Calculated properties

Q: What does r2SCAN give for AlTe (Fm-3m)?
A: The volume of the unit cell (8 atoms) is 199.3 Å³.

Q: What does rev-vdW-DF2 give for MgGe₂SnTe₅ (No. 156)?
A: The volume of the conventional unit cell (Z = 1) is 256.3 Å³.

Task: estimate the r2SCAN result for Ga₃PdSr₂ (No. 25).
Answer: unit cell volume (Z = 1) 151.0 Å³

Task: estimate the r2SCAN result for AgCuBa (No. 38).
Answer: unit-cell volume 163.8 Å³, number of atoms in the cell 6 and volume per atom 27.29 Å³

Task: estimate the r2SCAN+U+rVV10 result for TiGaTl₂Cl₆ (No. 2).
Answer: unit cell volume (10 atoms) 271.1 Å³

Q: What does PBE give for AlVO3 (C2/m)?
A: The volume of the unit cell is 210.8 Å³ and the number of formula units Z is 4.

Task: estimate the PET-OMat-S (machine-learned potential) result for Co₂P₂O₇ (cobalt pyrophosphate) (No. 12).
Answer: unit cell volume (Z = 2) 243.7 Å³ and volume per atom 11.08 Å³

Task: estimate the PBEsol result for WVTi (No. 129).
Answer: unit cell volume (Z = 2) 89.58 Å³ and volume per atom 14.93 Å³

Q: What does LDA give for RhBiSe (P213)?
A: The cell volume V is 242.9 Å³, the number of formula units Z is 4 and the volume per atom is 20.24 Å³.

Task: estimate the r2SCAN result for Na3YF8 (Immm).
Answer: unit cell volume (Z = 2) 311.0 Å³ and volume per atom 12.96 Å³

Task: estimate the HSEsol result for Cu₂O(SO₄) (copper oxysulfate) (No. 12).
Answer: volume of the conventional unit cell (Z = 4) 375.4 Å³

Q: What does r2SCAN give for BaMg3SiN4 (P-1)?
A: The volume of the unit cell is 241.4 Å³ and the number of atoms in the cell is 18.

Q: What does PET-MAD-S 1.6+D3(BJ) (machine-learned potential) give for Cd2ZnCl6 (C2/m)?
A: The unit cell volume (18 atoms) is 422.6 Å³.

Task: estimate the PBEsol result for BiCa₄Te₂Cl (No. 139).
Answer: unit cell volume 485.9 Å³, number of atoms in the cell 16 and volume per atom 30.37 Å³

Task: estimate the PET-OMat-S (machine-learned potential) result for ScNiAlN (P4/nmm).
Answer: volume of the conventional unit cell 104.2 Å³ and number of atoms in the cell 8

Q: What does AM05 give for BaRbSb (No. 194)?
A: The volume of the conventional unit cell is 244.6 Å³ and the number of formula units Z is 2.

Task: estimate the r2SCAN+rVV10 result for RhAsSe (Pbca).
Answer: conventional cell volume 427.7 Å³ and number of atoms in the cell 24

Q: What does r2SCAN+rVV10 give for Pd₈AgSe₁₅ (No. 146)?
A: The unit-cell volume (hexagonal axes) is 1423 Å³ and the number of atoms in the cell is 72.

Q: What does PET-OMat-S (machine-learned potential) give for rock-salt barium sulfide (No. 225)?
A: The unit cell volume is 269.3 Å³ and the number of atoms in the cell is 8.

Q: What does r2SCAN give for Pd₂CuCo₉ (No. 71)?
A: The unit cell volume (Z = 2) is 281.1 Å³.

Task: estimate the PET-OMAD-S (machine-learned potential) result for K₂BrI (No. 123).
Answer: unit cell volume 157.4 Å³, number of formula units Z 1 and volume per atom 39.34 Å³

Q: What does PET-OMat-S (machine-learned potential) give for YPt₂B₂C (yttrium platinum borocarbide) (No. 139)?
A: The unit cell volume is 155.6 Å³, the number of formula units Z is 2 and the volume per atom is 12.97 Å³.

Task: estimate the SevenNet-l3i5 (machine-learned potential) result for Sn3GeS5Se3 (P1).
Answer: unit cell volume (12 atoms) 299.6 Å³

Q: What does r2SCAN+rVV10 give for Cd₃SeS₂ (No. 139)?
A: The unit-cell volume is 250.7 Å³ and the number of atoms in the cell is 12.

Task: estimate the GFN1-xTB (tight binding) result for Al₄P₂AsSb (No. 6).
Answer: unit cell volume 177.5 Å³ and number of formula units Z 1

Task: estimate the WC result for Sc₄CPb₂ (No. 139).
Answer: volume of the unit cell 297.3 Å³, number of formula units Z 2 and volume per atom 21.23 Å³

Task: estimate the r2SCAN result for CoBa₄S₅ (No. 62).
Answer: cell volume V 1172 Å³, number of formula units Z 4 and volume per atom 29.30 Å³

Q: What does PET-OMat-S (machine-learned potential) give for NbAs (niobium arsenide) (No. 109)?
A: The unit-cell volume (Z = 4) is 142.9 Å³ and the volume per atom is 17.87 Å³.

Q: What does HSE06 give for Sn₂Sb₂Se₅ (No. 62)?
A: The unit-cell volume (36 atoms) is 1031 Å³ and the volume per atom is 28.64 Å³.

Q: What does rev-vdW-DF2 give for TaS₅ (No. 11)?
A: The cell volume (12 atoms) is 255.0 Å³.

Task: estimate the r2SCAN result for TlPdEr (No. 189).
Answer: cell volume V (9 atoms) 193.3 Å³ and volume per atom 21.48 Å³

Q: What does r2SCAN+U give for PuMgRbBr₆ (No. 163)?
A: The unit cell volume (Z = 2) is 684.5 Å³ and the volume per atom is 38.03 Å³.